Crystal & Space group & Case & Functional & Remark & Result \\
\hline
PaBN & Cmcm & - & r2SCAN & - & formation enthalpy -1.34 eV per atom \\
As4S5 & P21/m & - & HSE06 & - & calculated E$_{gap}$ 2.52 eV \\
V$_{2}$MnSi$_{6}$ & C222, orthorhombic & - & r2SCAN & - & 11 component of the elastic stiffness tensor in Voigt notation 401 GPa; 12 component of the elastic stiffness tensor in Voigt notation 56.8 GPa; 13 component of the elastic stiffness tensor in Voigt notation 76.3 GPa; 22 component of the elastic stiffness tensor in Voigt notation 375 GPa; 23 component of the elastic stiffness tensor in Voigt notation 89.6 GPa; 33 component of the elastic stiffness tensor in Voigt notation 425 GPa \\
Ba2Co2F11 & P32 & - & r2SCAN+U & - & c-axis hole effective mass 39 m_0 \\
AgPd(BF$_{4}$)F$_{2}$ & P1, triclinic & - & r2SCAN & signs depend on the cell's orientation & SHG coefficient d$_{22}$ 35.9 pm/V; SHG coefficient d$_{32}$ -24.3 pm/V; SHG coefficient d$_{11}$ -12.3 pm/V; SHG coefficient d$_{12}$ -11.3 pm/V; SHG coefficient d$_{31}$ -10.4 pm/V; SHG coefficient d$_{33}$ 6.69 pm/V \\
Sr2AgAu6Si & C2/m & - & r2SCAN & - & g(E$_{F}$) 0.36 per eV per atom \\
La$_{4}$AlGe$_{3}$ & Pmm2, orthorhombic & - & r2SCAN & - & free-carrier plasma frequency 2.50 eV; root mean square (RMS) electron velocity on the Fermi surface 3.49 ×10⁵ m/s; ρ$_{0λ}$ product 29.3 ×10⁻¹⁶ Ω m²; minimum plasma energy ħω_p 1.59 eV; largest intraband plasma frequency 3.66 eV; ρλ product along the best axis 14.5 ×10⁻¹⁶ Ω m² \\
Ag$_{2}$(BF$_{4}$)F$_{2}$ & Pmc2$_{1}$, orthorhombic & - & HSE06 & - & maximum magnitude of the atomic-sphere moment μ(Ag) 0.36 Bohr magnetons; maximum magnitude of the atomic-sphere moment μ(F) 0.14 Bohr magnetons \\
CsY$_{3}$O$_{5}$ & Pnma, orthorhombic & (001) face & r2SCAN+rVV10 & - & specific surface energy 1.05 J m-2 \\
Y$_{2}$NiAl$_{4}$Ge$_{2}$ & I4/mmm, tetragonal & - & r2SCAN & - & modulus of rigidity 67 GPa; Young's modulus (Y) 164 GPa \\
melt-quenched amorphous Te$_{44}$Ge$_{26}$Se$_{25}$As$_{5}$ & - & - & r2SCAN+rVV10 & a learned potential made the glass; this method failed its lab check; its conductivities tend to be low & thermal conductivity at 100 K from Allen-Feldman theory 0.120 W/m-K; thermal conductivity at 150 K from Allen-Feldman theory 0.125 W/m-K; thermal conductivity at 200 K from Allen-Feldman theory 0.127 W/m-K; thermal conductivity at 250 K from Allen-Feldman theory 0.127 W/m-K; thermal conductivity at 400 K from Allen-Feldman theory 0.129 W/m-K; thermal conductivity at 500 K from Allen-Feldman theory 0.129 W/m-K \\
pyrite-type MgSe$_{2}$ & - & negative charge carriers (e⁻) & HSE06 + spin-orbit coupling & - & Seebeck coefficient S at T = 900 K and doping concentration 1e+18 cm⁻³ -760 μV K⁻¹; Seebeck coefficient S at T = 900 K and doping concentration 1e+19 cm⁻³ -561 μV K⁻¹; Seebeck coefficient S at T = 900 K and doping concentration 1e+20 cm⁻³ -364 μV K⁻¹; Seebeck coefficient S at T = 900 K and doping concentration 1e+21 cm⁻³ -174 μV K⁻¹ \\